With PBEsol, we obtain for V1 W1 (Cmmm, orthorhombic) a magnetic moment of 0.00 μB per atom. With r2SCAN+rVV10, we obtain for Te1 W1 (P63/m, hexagonal) a magnetic moment of 0.00 μB per atom. Calculations on Al1 Fe6 Ge1 (P4/mmm, tetragonal) with HSE06 (remark: doubtful: it relaxed to a cell whose proportions differ from the given one's by over 8%) yield a magnetic moment of 2.18 μB per atom. Calculations on Sr3RuO5 (P63/mmc) with r2SCAN (remark: the magnetic order is undecided) yield a magnetic moment of 0.07 μB per atom.